Calculated properties

When orthorhombic SnS (Cmc2$_1$) is calculated with r²SCAN+SOC, the n$_i$ at 600 K is 6.8e+14 cm⁻³ and the n$_i$ at 900 K is 5.5e+16 cm⁻³. We ran SCAN+rVV10 on orthorhombic Zn$_3$Pb$_2$MgTe$_6$ (Pmm2) (in the unit cell of MgCd$_2$Zn$_3$Te$_6$) and found that its calculated band gap is 0.87 eV. We ran r²SCAN+SOC on p-type conduction in tetragonal TiPdSr$_2$O$_6$ (I4/m) (remark: The undoped crystal's own electrons and holes change the coefficient by 10 μV/K or more up to 10¹⁸ per cm³ at 600 K and up to 10¹⁹ at 900 K, and the second set's often at heavier doping and lower temperature too. Those values, of which some even have their sign reversed, hang on the gap, and on giving electrons and holes the same relaxation time. r2SCAN usually makes a gap too narrow. HSE06 gives these bands a gap of 2.27 eV) and found that its maximum S²σ/τ at 300 K is 24 ×10¹⁰ W/(m K² s), its maximum S²σ/τ at 600 K is 50 ×10¹⁰ W/(m K² s) and its maximum S²σ/τ at 900 K is 66 ×10¹⁰ W/(m K² s). We ran r²SCAN+U on rhombohedral NpIn$_2$RbCl$_6$ (R3) and found that its hull distance is 60 meV/atom and its mass density is 3.57 g/cm^3. When rhombohedral SnS$_2$ (R-3m) is calculated with r²SCAN+rVV10, the calculated band gap is 1.69 eV. Experiment gives SnS2 (hexagonal, P-3m1) a band gap of 2.3 eV. When Ni/InAlP$_2$ (001) is calculated with r²SCAN with HSE06 band edges (remark: this method failed a lab check: a barrier's change between two contacts on one III–V crystal; this method failed a lab check: a barrier's change between two nitrides or other such compounds on Si or Ge), the n-type barrier height is 1.07 eV and the p-type barrier height is 1.16 eV. When tetragonal TaRu (101) on orthorhombic Rb$_2$P$_3$ (011) is calculated with r²SCAN+rVV10 (remark: this method failed a lab check: work of separation), the W$_{sep}$ is 1.88 J m⁻². When CrB-type YGe ((001) in-plane biaxial strain of +1.6%) is calculated with DFT-HSE06 (remark: without LO-TO splitting), the highest-frequency Γ mode without LO–TO splitting is 205 1/cm. When monoclinic CrPt$_2$Se$_6$ (C2/m) is calculated with r²SCAN+rVV10, the one-dimensional rms displacement of Pt atoms at 298 K is 0.085 Å, the one-dimensional rms displacement of Cr atoms at 298 K is 0.104 Å and the one-dimensional rms displacement of Se atoms at 298 K is 0.097 Å. When monoclinic SrLaBi2S6 (#14) is calculated with r²SCAN+rVV10 shifted to the HSE06 gap, the n(0) is 2.99, the high-frequency dielectric constant is 8.93, the refractive index n (λ = 589 nm) is 3.45, the long-wavelength refractive-index anisotropy is 0.311, the birefringence Δn at 589 nm is 0.591 and the direct absorption onset at α = 1 μm⁻¹ is 1.94 eV. When tetragonal ZnPtIrZr (I-4m2) is calculated with DFT-r2SCAN, the V$_{zz}$(Zr) is -2.52 ×10²¹ V/m², the EFG asymmetry (Zr) is 0.00, the modulus of the zirconium nuclear quadrupole coupling e²Qq/h is 10.7 MHz, the highest-frequency Zr NQR line is 3.22 MHz, the V$_{zz}$(Zn) is -0.82 ×10²¹ V/m² and the EFG asymmetry (Zn) is 0.00. We ran DFT-r2SCAN on rhombohedral Sn$_4$CuPd$_2$ (R-3m) ((11-20) in-plane biaxial strain of +2%) and found that its electronic DOS in a window of about ±0.2 eV centered on the Fermi energy is 0.363 states/eV per atom, its strain energy per atom is 5.567 meV/atom and its mean in-plane stress σ$_∥$ (positive = tensile) is 2.057 GPa.